Computed values

Calculations on InGaN₂(100) (Pmc2₁) [wurtzite (11-20)] deposited on YCuO₂(112̄0) (P6₃/mmc), coincidence cell 2 with r²SCAN+rVV10 yield a work of separation of 1.60 J m⁻², a minimum atom–atom distance between film and substrate of 2.13 Å and an interface dipole of 1.32 eV. With r²SCAN+rVV10, we obtain for I-42d CdGeAs2(100) on P-4m2 AlInAs2(001) [zincblende (100)], fit 4 a work of separation of 1.80 J m⁻², a d_min across the interface of 2.45 Å and an interface dipole of 0.17 eV. Calculations on NiF₂(100) (P4₂/mnm) deposited on CdO(100) (Fm3̄m) with r²SCAN+rVV10 yield a work of separation of 0.529 J m⁻², a minimum atom–atom distance between film and substrate of 2.08 Å and an interface dipole of 1.77 eV. Calculations on Ia-3 Sc2O3(110) on Pmc21 ScAlN2(110) [wurtzite (10-10)] with r²SCAN+rVV10 yield a work of separation of 2.38 J m⁻², a minimum atom–atom distance between film and substrate of 1.87 Å and an interface dipole of -0.17 eV.